DFT results

r2SCAN meta-GGA predicts that indium vanadate-III has an rms deviation of oxygen atoms from their equilibrium positions along one axis at 0 K of 5.9 pm, an rms deviation of oxygen atoms from their equilibrium positions along one axis at 300 K of 9.5 pm, an rms deviation of vanadium atoms from their equilibrium positions along one axis at 0 K of 3.8 pm, an rms deviation of vanadium atoms from their equilibrium positions along one axis at 300 K of 7.3 pm, an rms deviation of indium atoms from their equilibrium positions along one axis at 0 K of 3.5 pm and an rms deviation of indium atoms from their equilibrium positions along one axis at 300 K of 7.8 pm. HSE06 hybrid DFT predicts that orthorhombic BiMg2O2(AsO4) (space group Cmcm, no. 63) has an ion-clamped dielectric constant of 3.31, a refractive index of 1.82, an optical anisotropy Δn of 0.130, a below-gap reflectance of 0.084 and an electronic dipole polarizability of 13.6 Å³ per formula unit. r2SCAN with HSE06 band edges gives Fe_Ta in hexagonal Sr3Ta6Si4O26 (space group P-62m, no. 189) (at the defect's most favorable μ limit) (remark: further charges may be stable) an energy of defect formation with the Fermi level at the gap centre of 1.47 eV. r2SCAN meta-GGA predicts that monoclinic sodium orthoniobate (space group C2/m, no. 12) has a compression modulus of 75 GPa. HSE06 hybrid DFT gives Cd_i in rhombohedral ordered Cd0.8Zn0.2Te (space group R3m, no. 160) an ε(2+/1+) − E_v of 1.24 eV, an E_c − ε(2+/1+) of 0.33 eV, an ε(1+/0) − E_v of 1.33 eV and an E_c − ε(1+/0) of 0.24 eV. HSE06 with spin–orbit coupling predicts that holes in Ge3TeSe2 (space group P21/m) has a maximum power factor divided by relaxation time at 300 K of 4.9 ×10¹⁰ W/(m K² s), a maximum power factor divided by relaxation time at 600 K of 9.7 ×10¹⁰ W/(m K² s) and a maximum power factor divided by relaxation time at 900 K of 14 ×10¹⁰ W/(m K² s). r2SCAN meta-GGA predicts that tetragonal LiTlZn2O4 (space group I-42m, no. 121) has a formation energy of -1.43 eV per atom. DD-RSH-CAM gives N_Se in monoclinic yttrium fluoroselenide (space group P21/m, no. 11) (Wyckoff position 2e at (0.59, 0.25, 0.77)) an ε(1+/0) − E_v of 1.08 eV, an E_c − ε(1+/0) of 2.63 eV, an ε(0/1−) − E_v of 1.10 eV and an E_c − ε(0/1−) of 2.61 eV. r2SCAN meta-GGA gives tetragonal TiMnRh2 (space group P4/mmm, no. 123) a rigidity modulus of 83.2 GPa, a Young's modulus of 218 GPa, a Poisson coefficient of 0.31, a mass density of 8.85 g/cc, a bulk modulus −V(∂P/∂V) of 189 GPa and a universal anisotropy index A^U of 0.15. r2SCAN meta-GGA predicts that tetragonal Na2AgNbSe4 (space group I-42m, no. 121) has a conduction-band effective mass of 1.60 m_e. r2SCAN meta-GGA gives cubic Ba2ZnMoO6 (space group Fm-3m, no. 225) (at 300 kelvin) a frequency at 50% cumulative lattice thermal conductivity for 100 nm grains of 101 cm⁻¹ and a frequency at 90% cumulative lattice thermal conductivity for 100 nm grains of 354 cm⁻¹. r2SCAN meta-GGA predicts that monoclinic SrMg11Rh (space group C2/m, no. 12) has an elastic tensor component C46 of 0.5 GPa.